Simulation summary

| compound | space group | case | theory | result |
|---|---|---|---|---|
| Sc2V3Si4(110) surface | P4_12_12 | Sc4VSi4-terminated, with 2 Si beneath | DFT-r2SCAN | surface relaxation Δz of the outer Si atoms (relative to the slab center, outward positive) 0.08 angstrom; surface relaxation Δz of the outer Sc atoms (relative to the slab center, outward positive) 0.00 angstrom; surface relaxation Δz of the outer V atoms (relative to the slab center, outward positive) -0.17 angstrom |
| Ga2S3 | R-3m | (01-15) surface, ending in S over Ga2S | r2SCAN+rVV10 | surface relaxation Δz of the outer S atoms (relative to the slab center, outward positive) 0.48 angstrom |
| Ca3Pt7Al2(01-12) surface | R-3m | Pt2Al-terminated, with Ca beneath | DFT-r2SCAN | surface relaxation Δz of the outer Al atoms (relative to the slab center, outward positive) 0.06 angstrom; surface relaxation Δz of the outer Pt atoms (relative to the slab center, outward positive) -0.22 angstrom |
| Zr2N2Se(10-10) surface | P6_3/mmc | terminated by half a layer of Se, with ZrN beneath | DFT-r2SCAN | surface relaxation Δz of the outer Se atoms (relative to the slab center, outward positive) 0.17 angstrom |
| CsCl-type RhIn | Pm-3m | (111) surface, ending in half a plane of Rh over In | DFT-r2SCAN | surface relaxation Δz of the outer Rh atoms (relative to the slab center, outward positive) -0.35 angstrom |
| Sr3Tl5(111) surface | Cmcm | Sr-terminated, with Sr and 2 Tl beneath | DFT-r2SCAN | surface relaxation Δz of the outer Sr atoms (relative to the slab center, outward positive) 0.05 angstrom |
| Ba2La2Se5(100) surface | Cmce | Ba-terminated, with 2 Se beneath | r2SCAN+rVV10 | surface relaxation Δz of the outer Ba atoms (relative to the slab center, outward positive) -0.18 angstrom |
| PbTe3(001) surface | P4/nmm | terminated by 2 Te, with Pb beneath | r2SCAN+rVV10 | surface relaxation Δz of the outer Te atoms (relative to the slab center, outward positive) -0.06 angstrom |
| PtSnS(120) surface | Pca2_1 | Pt-terminated, with Sn2S2 beneath | DFT-r2SCAN | surface relaxation Δz of the outer Pt atoms (relative to the slab center, outward positive) -0.26 angstrom |
| Na2Cr2O7(011) surface | P-1 | terminated by half a layer of O, with O, Cr, half a layer of O and Na2CrO3 beneath | DFT-r2SCAN | surface relaxation Δz of the outer O atoms (relative to the slab center, outward positive) -0.04 angstrom |
| MgSc2S4 | Fd-3m | (110) surface, ending in half a plane of S over half a plane of Sc, half a plane of S and MgScS2 | DFT-r2SCAN | surface relaxation Δz of the outer S atoms (relative to the slab center, outward positive) 0.09 angstrom |
| Ta2Au(100) surface | P4_2/mnm | Au-terminated, with 2 Ta beneath | DFT-r2SCAN | surface relaxation Δz of the outer Au atoms (relative to the slab center, outward positive) 0.17 angstrom |